HSE06 + SOC gives MgHg2Cd2Se5 (space group I-4m2, tetragonal) an intrinsic Seebeck coefficient at 600 K with DOS scattering of -716 μV K⁻¹ and an intrinsic Seebeck coefficient at 900 K with DOS scattering of -470 μV K⁻¹.

HSE06 + SOC gives LaInSe2 (space group Amm2, orthorhombic) an intrinsic Seebeck coefficient at 300 K with DOS scattering of 456 μV K⁻¹, an intrinsic Seebeck coefficient at 600 K with DOS scattering of 252 μV K⁻¹ and an intrinsic Seebeck coefficient at 900 K with DOS scattering of 175 μV K⁻¹.